According to PBEsol, CrGa (Pm-3m) (+1.6% uniaxial strain along [111]) has an a of 3.025 Å, a density ρ of 7.305 g cm⁻³, an avg. NN distance rNN of 2.608 Å, a distance from chromium to the closest atom in its first coordination shell of 2.608 Å, a longest Cr–neighbour distance in the first coordination sphere of 2.654 Å and an average Poisson strain of -0.392 %.
According to r2SCAN, U₃ZnNa₄N₈ (R-3m) has a modulus of rigidity (G) of 20.8 GPa, a modulus of elasticity in tension of 58.5 GPa, a lateral contraction ratio ν of 0.40, a density ρ of 7.26 g cm⁻³, an incompressibility K of 88.3 GPa and a universal anisotropy of 39.
At the r2SCAN level, Y₄C₃ (I-43d) (at 300 K) shows a median mean free path of heat carriers of 5.8 nm, a median phonon group velocity (heat-carrying modes) of 2.3 km/s and a thermal-conductivity-weighted median phonon lifetime of 2.6 ps.
At the r2SCAN+rVV10 with HSE06 band edges level, a tellurium dopant on an iodine site in α-TiNI (in equilibrium with the phases into which the crystal would decompose) (remark: further charges may be stable) shows a formation energy with the Fermi level at midgap of 1.55 eV.
According to r2SCAN+SOC, La2O3 (R-3) has a spin splitting of the valence band of 0.00 meV, a linear spin-splitting coefficient for holes of 0.00 eV Å, a spin-splitting energy ΔE (CB) of 0.00 meV and a coefficient α of the linear-in-k spin splitting in the conduction band of 0.00 eV Å.
According to r2SCAN+rVV10, C₂H₃ClOS (Pnma) has a mean net atomic charge of C from Bader analysis of 0.44 e, a mean net atomic charge of H from Bader analysis of 0.09 e, a mean net atomic charge of O from Bader analysis of -1.18 e, a mean net atomic charge of S from Bader analysis of 0.26 e and a mean net atomic charge of Cl from Bader analysis of -0.24 e.
At the G0W0 from r2SCAN, with spin-orbit coupling where it matters, averaged at 300 K, over all directions level, CdNa₄P₂ (C2) (start: r²SCAN, carriers: electrons) shows a mean G₀W₀ electron effective mass of 0.16 mₑ.
At the r2SCAN level, YMgCrS4 (Imma) (at 600 K) shows a median mean free path of heat carriers of 52 nm, a median phonon group velocity (heat-carrying modes) of 2.8 km/s and a thermal-conductivity-weighted median phonon lifetime of 15 ps.
At the HSE12 level, a lithium dopant on a magnesium site in AlYMgGe₂ (P3m1) (25% Li) shows a DOS within ~0.4 eV of EF of 0.149 states/eV per atom.
According to r2SCAN, YPd4AuAl2 (I4/mmm) has a Re εr at 633 nm wavelength of 1.4 and an ε2 at 633 nm of 17.
At the r2SCAN shifted to the HSE06 gap level, Pr4O4S3 (Amm2) shows a n (E ∥ a, λ = 589 nm) of 2.66, a refractive index for 589 nm light polarised parallel to the b-axis of 2.28 and a refractive index nc at 589 nm of 2.18.
According to r2SCAN+SOC, K2TeO2F4 (I4/m) has a spin splitting of the valence band of 0.00 meV, a linear spin-splitting coefficient for holes of 0.00 eV Å, a spin-splitting energy ΔE (CB) of 0.00 meV and a coefficient α of the linear-in-k spin splitting in the conduction band of 0.00 eV Å.
At the r2SCAN level, MgRhCu (Imma) shows a Re εr at 633 nm wavelength of -7.5 and an ε2 at 633 nm of 18.
According to r2SCAN, aluminum impurity on the Si site at the C49 TiSi₂(010)/Si(001) interface (1.69×10¹⁴ per cm²) (remark: a nearly equal site gives another shift; an idealized interface; this method failed its lab check) has an n-type Schottky barrier ΦBn of 0.60 eV and a p-type Schottky barrier height of 0.18 eV.
At the r2SCAN with HSE06 band edges level, Tb on Li's site in Li3SbO4 (P2/c) (site 2e at 0 0.07 0.25) shows a number of unpaired non-4f electrons (q = +2) of 0.00, a number of unpaired non-4f electrons (q = +1) of 1 and a number of unpaired non-4f electrons (q = 0) of 0.00.
At the PBEsol+D3(BJ) level, a neutral beryllium vacancy defect in ZnBeTe₂ (P-4m2) (32-atom cell) (remark: doubtful: the moment doesn't fit the electron count, so bands are partly filled on this k-mesh) shows a calculated width of the largest electronic gap close to EF of 1.533 eV and a calculated HOMO-LUMO gap of 0.000 eV.